DFT (PBE) predicts that PrPt2 [Fd-3m] has a ΔHf of -1.02 eV per atom.